{"formula": "pyrochlore La2Ti2O7", "xc": "r²SCAN", "total magnetization per formula unit [μ_B]": 0.00}
{"formula": "YCo4B", "sg": "P6/mmm, No. 191", "xc": "LDA", "net magnetic moment [μB per formula unit]": 3.01}
{"formula": "Ca2SCl2", "sg": "P-3m1, No. 164", "xc": "r²SCAN", "total magnetic moment per formula unit [μB]": 0.00}
{"formula": "SrCoRuO5", "sg": "P21/c, No. 14", "xc": "r²SCAN", "magnetic moment per formula unit [μB]": 0.00}
{"formula": "MnTaO3F", "sg": "Pc, No. 7", "xc": "r2SCAN+U", "magnetic moment [μB/formula unit]": 0.00}
{"formula": "Er2CuSi3", "sg": "Fmmm, No. 69", "xc": "PBE", "remark": "4f moments left out", "total magnetization per formula unit [μ_B]": 0.00}
{"formula": "KMnH3", "sg": "P63/mmc", "xc": "r²SCAN", "net magnetic moment [μB per formula unit]": 3.78}
{"formula": "Sr2Nb5O9", "sg": "P4/mmm, No. 123", "xc": "BEEF-vdW", "magnetic moment [μB/formula unit]": 0.00}
{"formula": "CeCuPb", "sg": "P63/mmc, No. 194", "xc": "HSE06", "remark": "other calculations of this phase find no net moment", "net magnetic moment [μB per formula unit]": 1.06}
{"formula": "Bi8PtSi7O28", "sg": "P1, No. 1", "xc": "r²SCAN", "remark": "the magnetic order is undecided", "net moment [μB/formula unit]": 2.00}
{"formula": "Ni9Si2As", "sg": "P4/mmm, No. 123", "xc": "r²SCAN", "net magnetic moment [μB/formula unit]": 0.00}
{"formula": "Zn2GeTe4", "sg": "I-4, No. 82", "xc": "r2SCAN+rVV10", "total magnetic moment [μB/formula unit]": 0.00}